[r²SCAN] monoclinic Ga10O20PtSr3 in No. 12: highest polar LO phonon frequency = 848 1/cm
[PBEsol+DMFT] cubic CInPd3 in No. 221: calculated electronic band gap = 0.00 eV
[r²SCAN] hexagonal GaRhTh in No. 189: color coordinate L* = 77, a* value = 2, b* coordinate in CIELAB colour space = 2, CIELAB chroma = 3
[r²SCAN] Ta2SiC in P63/mmc, dilute Nb solute: Nb solution energy E_sol = -1.04 eV, solution energy of Nb at the solubility limit = 0.13 eV, Nb solute misfit volume ΔV = 0.1 Å^3
[r2SCAN+rVV10] glassy Sn-Zn-Zr-W-O (cation ratio Sn:Zn:Zr:W = 54:23:14:9) (remark: a learned potential made the glass): high-frequency dielectric constant = 4.25, static dielectric constant (electronic + ionic) = 15.1
[r2SCAN+U+rVV10 shifted to the HSE06 gap] KCuMoCl6 in C2/c: calculated energy difference ΔE (absorption onset minus band gap) = 0.08 eV, energy at which direct absorption first reaches 10 per micrometre = 2.21 eV, direct-transition absorption coefficient α(589 nm) = 4.9 per μm, ideal solar cell efficiency η (thickness L = 0.5 μm, direct absorption) = 20.1 %
[vdW-DF3-opt2] tetragonal LaNiO2 in No. 123: average volume per atom = 12.9 Å³ per atom
[HSE06] Hg2TlF in Pmmn: calculated minimum direct energy gap = 1.06 eV, calculated fundamental gap including spin–orbit effects = 0.12 eV, calculated spin-orbit-corrected direct band-gap energy = 0.96 eV
[r²SCAN] CaBiO3 in R3: energy above the convex hull = 20 meV atom⁻¹, cohesion energy = 4.57 eV atom⁻¹, density = 6.60 g/cm3, formation energy per atom including spin-orbit coupling = -1.901 eV atom⁻¹
[HSE06] rhombohedral MoO6TaV2 in No. 146: max. abs. magnetic moment per V atom (within atomic spheres) = 2.10 Bohr magnetons, max. abs. magnetic moment per Mo atom (within atomic spheres) = 1.59 Bohr magnetons
[PBEsol+D3(BJ)] trigonal In2Mg2Se5 in No. 164: harmonic average of the effective mass of holes over crystal directions = 0.441 m_0
[optPBE-vdW] monoclinic NbTa2Te4 in No. 6: density of electronic states g(E) within roughly 0.4 eV on either side of the Fermi level = 0.445 states/eV per atom
[r²SCAN] Pt2CuGa3 in R-3c: density of states at the Fermi level = 0.30 per eV per atom
[HSE06] Cu2ZnSiTe3S in Cm, (010) surface, ending in Te over Cu, from the bulk band edges: surface IP = 5.43 eV
[GGA-PBEsol] orthorhombic AgAuEu2Mg4 in No. 38: B0 = 44 GPa
[r2SCAN+rVV10] monoclinic CrPSe4 in No. 12, at 300 K: wavenumber below which vibrational modes carry 50% of the heat current = 36 1/cm, wavenumber below which vibrational modes carry 90% of the heat current = 91 1/cm
[r²SCAN] hexagonal MnMoN2 in No. 194: average volume per atom = 10.0 Å³ per atom
[r2SCAN with spin–orbit coupling] Fe4IrGa in P4/mmm: net spin magnetization = 1.80 T
[r2SCAN+U] monoclinic Li4Mo3O8 in No. 5: formation energy per atom = -2.08 eV atom⁻¹
[r2SCAN+rVV10] Mg2Sn(111)/CuGaS2(101) interface, lattice match 2: work of interfacial separation = 0.785 J/m², smallest cross-interface atomic separation = 2.40 Å, interfacial dipole energy = -1.09 eV
[r2SCAN with spin–orbit coupling] beta-La2WO6 in P212121: VB spin splitting = 18 meV, k-linear spin-splitting coefficient of the valence band = 0.07 eV Å, conduction-band spin splitting = 10 meV, spin-splitting strength α in the conduction band = 0.10 eV Å
[r2SCAN with spin–orbit coupling] orthorhombic CH5FO4PSc in No. 19: VB spin splitting = 0.00 meV, conduction-band spin splitting = 0.00 meV
[r²SCAN] tetragonal Au4InMg3 in No. 123 (remark: metallic, and in good metals electrons carry most of the heat): Pugh's ratio B/G = 3.51, longitudinal sound velocity vL = 3.43 km/s, sound velocity vT (shear mode) = 1.56 km/s, Debye sound velocity vD = 1.75 km/s, Debye characteristic temperature = 199 K, theoretical minimum κL = 0.53 W/m-K
[r2SCAN+rVV10 with HSE06 band edges] Sr3In2P4 in Pnnm, interstitial P: number of unpaired spins in charge state +1 = 0.00, number of unpaired spins in charge state 0 = 1, number of unpaired spins in charge state -1 = 0.00
[HSE06] monoclinic BrCuErO6Te2 in No. 14 (remark: 4f moments left out): max. abs. magnetic moment per Cu atom (within atomic spheres) = 0.75 Bohr magnetons
[r²SCAN] monoclinic CoMg2Sn2 in No. 15: ħω_p = 3.21 eV, root-mean-square Fermi velocity = 4.21 ×10⁵ m/s, interconnect figure of merit ρλ = 21.8 ×10⁻¹⁶ Ω m², minimum plasma frequency = 2.34 eV, Drude plasma energy (maximum over directions) = 3.80 eV, resistivity–mean free path product along the best axis = 16.9 ×10⁻¹⁶ Ω m²
[r2SCAN+rVV10] orthorhombic ordered Hg0.5Zn0.5Se in No. 31: B0 = 59 GPa
[r2SCAN with hybrid band edges] amorphous Ta0.7Ho0.3O2.2 on GaN (remark: a learned potential made the glass; 4f levels left out): hole injection barrier = 1.236 eV
[r²SCAN] cubic Mg4O8SiSn in No. 216: me* = 0.36 m_0
[r²SCAN] Pt2AgZn in P4/mmm: shear modulus of elasticity = 56.5 GPa, Young's modulus (Y) = 153 GPa, Poisson's ratio = 0.36, density = 15.4 g/cm3, bulk modulus B = 180 GPa, universal anisotropy index A^U = 0.83
[r²SCAN] orthorhombic HfNi2Si (001) in No. 51, 6.0 Å film: surface energy γ = 2.64 J/m²
[r²SCAN] cubic HfMn in No. 227: Hf 5d PDOS at EF (states/eV/Hf atom) = 0.70, Mn 3d PDOS at EF (states/eV/Mn atom) = 0.43